Task: estimate the PBEsol result for NaBaSrO<sub>6</sub>I (F-43m).
Answer: ⟨ε<sub>∞</sub>⟩ 3.592, static refractive index n(0) averaged over directions 1.895 and birefringence n<sub>∥</sub> − n<sub>⊥</sub> relative to the optic axis 0.000

Q: What does r²SCAN+D3(BJ) give for MgAu2S4 (I41/a) (remark: doubtful)?
A: The ⟨ε<sub>∞</sub>⟩ is 10.96 and the static refractive index n(0) averaged over directions is 3.310.

Q: What does N12 give for Ba2ZnF6 (P-3m1) (-1.5% uniaxial strain along [0001])?
A: The ⟨ε<sub>∞</sub>⟩ is 2.560, the static refractive index n(0) averaged over directions is 1.600 and the birefringence n<sub>∥</sub> − n<sub>⊥</sub> relative to the optic axis is -0.001.

In experiments on BP (zinc-blende, F-43m), the electronic permittivity is 8.2.
Task: estimate the r²SCAN+D3(BJ) result for wurtzite BP.
Answer: ⟨ε<sub>∞</sub>⟩ 8.674

Task: estimate the PBEsol result for Cs<sub>5</sub>CuO<sub>2</sub>Te (P4/mmm) (remark: doubtful).
Answer: ⟨ε<sub>∞</sub>⟩ 3.882 and static refractive index n(0) averaged over directions 1.970

Task: estimate the r²SCAN+D3(BJ)-ATM result for MgZn5Ge3O12 (P1).
Answer: ⟨ε<sub>∞</sub>⟩ 3.173 and static refractive index n(0) averaged over directions 1.781

Task: estimate the PBEsol result for Ba<sub>4</sub>AsSe<sub>2</sub>F (P2/m) (remark: doubtful).
Answer: ⟨ε<sub>∞</sub>⟩ 6.860 and static refractive index n(0) averaged over directions 2.619

Q: What does PBEsol give for NaNb<sub>3</sub>O<sub>8</sub> (C2/c)?
A: The ⟨ε<sub>∞</sub>⟩ is 5.483 and the static refractive index n(0) averaged over directions is 2.341.

Q: What does r²SCAN+D3(BJ) give for KNaLiVSe<sub>4</sub> (I-4) (remark: doubtful)?
A: The ⟨ε<sub>∞</sub>⟩ is 5.481 and the static refractive index n(0) averaged over directions is 2.341.

Q: What does PBEsol give for LaAuO3 (Ama2)?
A: The ⟨ε<sub>∞</sub>⟩ is 5.735 and the static refractive index n(0) averaged over directions is 2.395.